Calculated properties

rhombohedral Sc4Pt3Au (space group R-3m, no. 166); DFT (r2SCAN); Sc 3d partial density of states at the Fermi level per eV per Sc atom: 0.51; Pt 5d partial density of states at the Fermi level per eV per Pt atom: 0.21; Au 5d partial density of states at the Fermi level per eV per Au atom: 0.078
cubic MgTiIrGa (space group F-43m, no. 216), temperature: 600 K; DFT (r2SCAN); upper cut-off frequency enclosing 50% of the integrated spectral thermal conductivity κ(ω) for 100 nm grains: 58 cm^-1; upper cut-off frequency enclosing 90% of the integrated spectral thermal conductivity κ(ω) for 100 nm grains: 144 cm^-1
Ag2MnSnTe4 (space group I-42m); r2SCAN+rVV10; distance to the convex hull: 44 meV/atom; E_coh per atom: 3.13 eV/atom; ρ_calc: 5.77 g cm⁻³; ΔE_f with SOC: -0.217 eV/atom
orthorhombic SrAg6Au6 (space group Immm, no. 71); DFT (r2SCAN); imaginary dielectric function ε_2 (interband only) at 0.5 eV: 100; imaginary dielectric function ε_2 (interband only) at 0.75 eV: 44; imaginary dielectric function ε_2 (interband only) at 1 eV: 35; imaginary dielectric function ε_2 (interband only) at 1.25 eV: 21; imaginary dielectric function ε_2 (interband only) at 1.5 eV: 14; imaginary dielectric function ε_2 (interband only) at 2 eV: 7.0
Mg3WN4 (space group Pmn21); DFT (r2SCAN); maximum TSM electromechanical coupling k²: 13.0 %; maximum effective transverse piezoelectric coefficient e_31,f: 1.26 C m⁻²; (e_31,f²/ε)_max: 16.0 GPa
orthorhombic Th5AsSe4 (space group Immm, no. 71), (010) surface plane; DFT (PBEsol); work function φ: 2.75 eV
Hf2FeP (space group P21/m); DFT (r2SCAN); enthalpy of formation: -0.77 eV/atom
rhombohedral Ni2IrPd (space group R-3m, no. 166); DFT (r2SCAN); reflectance (λ = 450 nm): 65 %; reflectance (λ = 550 nm): 73 %; reflectance (λ = 633 nm): 73 %; reflectance (λ = 650 nm): 74 %
monoclinic MnIn5I7 (space group Cm, no. 8); r2SCAN+U+rVV10; m(Mn): 4.51 Bohr magnetons
tetragonal Ti4Ni5Cu (space group P4/mmm, no. 123); DFT (r2SCAN); density of electronic states at ε_F: 0.78 per eV per atom
hexagonal UOs3B2 (space group P6/mmm, no. 191); DFT (r2SCAN); imaginary dielectric function ε_2 (interband only) at 3 eV: 19; imaginary dielectric function ε_2 (interband only) at 5 eV: 12
hexagonal W2MoSe6 (space group P-6m2, no. 187); rev-vdW-DF2; mean atomic volume: 21.2 Å^3/atom
monoclinic HfSe3 (001)/tetragonal PbTiO3 (100) heterointerface; r2SCAN+rVV10 with HSE06 band edges; VBO (film − the substrate): -0.11 eV; CBO (film − the substrate): -2.14 eV
Sr4OI6 (space group P63mc); r2SCAN and r2SCAN+rVV10 (remark: signs depend on the cell's orientation); ionic contribution to the clamped EO tensor element r51: -0.54 pm/V; ionic contribution to the clamped EO tensor element r13: -0.12 pm/V; ionic contribution to the clamped EO tensor element r33: -0.27 pm/V
monoclinic Rb2TlNpSe4 (space group P2/m, no. 10); r2SCAN+rVV10; magnitude of m_s(Np) with SOC: 3.22 Bohr magnetons
trigonal MgHg3S4 (space group P3m1, no. 156); DFT (PBEsol); mean atomic volume: 24.8 Å^3/atom
monoclinic Sr3PtI3 (space group P2_1/m, no. 11); r2SCAN+rVV10; Sr–Pt nearest-neighbor distance: 3.00 Å; Sr–I nearest-neighbor distance: 3.25 Å
trigonal Li4P2S6 (space group P-3m1, no. 164), H at an interstitial site (H(i)); r2SCAN with HSE06 band edges (remark: further charges may be stable); ZPL (h⁺ capture at q = 0): 1.93 eV; relaxation energy for hole capture in charge state 0: 1.42 eV
Ru3IrCu2Al6 (space group P4/mmm), neutral Al vacancy (next to 6 Al and 8 Ru), 48-atom cell; DFT (r2SCAN); electronic DOS in a window of about ±0.4 eV centered on the Fermi energy: 0.540 states/eV per atom
YIrGaAl4 (space group P4/mmm); DFT (r2SCAN); C_abs/V of a small sphere in water (400–700 nm): 15 μm²/μm³; C_abs/V of a small sphere in water (700–1350 nm): 5.9 μm²/μm³
monoclinic Ti8V2Ir (space group C2/m, no. 12); DFT (r2SCAN); EFG V_zz (V): 1.47 ×10²¹ V/m²; V quadrupolar asymmetry parameter η_Q: 0.46; magnitude of C_Q(V): 1.85 MHz; highest NQR transition frequency for V: 0.388 MHz
cubic InTe3 (space group Im-3m, no. 229); r2SCAN+rVV10; rigidity modulus: 16 GPa; tensile modulus: 43 GPa
R-3 NaBiO3(0001) on Pm-3m BaSnO3(100); r2SCAN+rVV10; ideal work of separation (W_sep): 0.848 J/m2; minimum interfacial distance: 2.24 Å; interface dipole potential: -1.52 eV
monoclinic MgP4 (space group P2_1/c, no. 14); HSE06+SOC; undoped electrical conductivity over relaxation time along the best-conducting direction at 600 K: 6.4e-05 ×10¹⁸ per Ω m s; undoped electrical conductivity over relaxation time along the best-conducting direction at 900 K: 0.0069 ×10¹⁸ per Ω m s; undoped σ/τ along the second-best conducting axis at 600 K: 5.4e-05 ×10¹⁸ per Ω m s; undoped σ/τ along the second-best conducting axis at 900 K: 0.0050 ×10¹⁸ per Ω m s; undoped electrical conductivity over relaxation time along the third principal axis at 600 K: 3.1e-05 ×10¹⁸ per Ω m s; undoped electrical conductivity over relaxation time along the third principal axis at 900 K: 0.0033 ×10¹⁸ per Ω m s